Calculated properties

According to r2SCAN meta-GGA, C substituting for O (next to 2 Sb) in Ba3AlSb2O9 (space group P-3m1) (1 in 18) has a density of states within about 0.4 eV of the Fermi level of 0.114 states/eV per atom.
According to HSE06 hybrid DFT, a neutral Y-on-Te antisite defect in trigonal Rh1 Te2 Y6 (space group P31m) (27-atom cell) has a density of states within about 0.4 eV of the Fermi level of 0.734 states/eV per atom.